Calculated properties

Compound & Symmetry & Theory & Result \\
\hline
Hg₄I₇Br & #2 & r²SCAN+rVV10 & conventional cell volume 945.4 Å³; number of formula units Z 2 \\
Bi₂Sc₂Sb₂Te₉ & #8 & PET-MAD-S 1.6+D3(BJ) (machine-learned potential) & cell volume V 979.5 Å³; number of atoms in the cell 30; volume per atom 32.65 Å³ \\
GaInSbAs & #160 & PBEsol & volume of the conventional unit cell (hexagonal axes) 340.9 Å³; number of formula units Z 3 \\
Zn₂Pd₂Zr & #127 & r2SCAN & unit cell volume 156.9 Å³; number of formula units Z 2 \\
Bi₄Mg₃ & #166 & optB86b-vdW & cell volume V (hexagonal axes, Z = 3) 708.5 Å³; volume per atom 33.74 Å³ \\
Ag₆Pt & #139 & EAM (force field) & unit cell volume (14 atoms) 231.3 Å³ \\
Al₄CoRu & #166 & SevenNet-l3i5 (machine-learned potential) & volume of the conventional unit cell (hexagonal axes, 18 atoms) 285.9 Å³; volume per atom 15.89 Å³ \\
W₃Se₂S₄ & #189 & r²SCAN+rVV10 & volume of the unit cell 187.7 Å³; number of atoms in the cell 9 \\
Pb₂CaCl₆ & #189 & r²SCAN+rVV10 & volume of the unit cell 214.5 Å³; number of formula units Z 1; volume per atom 23.83 Å³ \\
Rb2InBi & Cmcm & HSE06 & volume of the unit cell 688.4 Å³; number of formula units Z 4 \\
GaAu₂BC₂ & #187 & SevenNet-0 (machine-learned potential) & conventional cell volume 74.98 Å³; number of atoms in the cell 6; volume per atom 12.50 Å³ \\
zinc oxide (ZnO) & #160 & r²SCAN+D4 & conventional cell volume (hexagonal axes) 351.1 Å³; number of atoms in the cell 30 \\
Cu2Al2SeTe3 & C2 & r2SCAN & volume of the conventional unit cell 413.9 Å³; number of formula units Z 2 \\
GaAlS₂Te & #8 & BEEF-vdW & cell volume 258.5 Å³; number of atoms in the cell 10 \\
NiCo₁₁Mo₂Ta₂ & #38 & PBEsol & cell volume (32 atoms) 362.2 Å³ \\
Al₂InN₃ & #156 & PET-MAD-S 1.6 (machine-learned potential) & cell volume V 72.45 Å³; number of formula units Z 1 \\
Hg₃STe₂ & #36 & r²SCAN+D3(BJ) & cell volume V (24 atoms) 755.4 Å³; volume per atom 31.47 Å³ \\
zeta-Ti₄N₃ & - & r2SCAN & unit cell volume (hexagonal axes, Z = 3) 224.1 Å³ \\
Fr2Fe2U3O13 & R-3m & r²SCAN+U & cell volume (hexagonal axes, Z = 3) 1094 Å³ \\
silver aluminum selenide (AgAlSe₂) & #166 & r²SCAN+D3(BJ) & cell volume V (hexagonal axes) 235.8 Å³; number of formula units Z 3 \\
Hf2ZrTiN4Br4 & Fmm2 & PBE+D3(BJ) & unit cell volume 978.8 Å³; number of atoms in the cell 48 \\
Ag₂LiCl₆ & #150 & PBEsol & conventional cell volume (Z = 1) 191.3 Å³ \\
InAg₂NaCl₆ & #146 & MACE-MPA-0 (machine-learned potential) & volume of the unit cell (hexagonal axes) 773.4 Å³; number of formula units Z 3; volume per atom 25.78 Å³ \\
magnesium indium sulfide (MgIn₂S₄) & #74 & revPBE & unit-cell volume 653.8 Å³; number of atoms in the cell 28 \\